First-principles data

According to DFT (r2SCAN), β-OsP4 [P-1] has an ion-clamped dielectric constant of 14.8, an ε_ionic of 4.11, an optical refractive index of 3.85, an optical anisotropy Δn of 0.150, an optical reflectivity at photon energies below Eg of 0.345 and an αe of 15.4 Å³ per formula unit.